Formula; Symmetry; Functional; Frequency of the lowest Γ-point optical mode (negative values denote imaginary frequencies) [cm^-1]
hexagonal FeCo5; P-62m; PET-OMat-S (machine-learned potential); 148.4